Compound	Space group	Functional	Magnetic moment per formula unit [μB]
Bi2Sn3Se6	R-3m, #166	r2SCAN+rVV10	0.00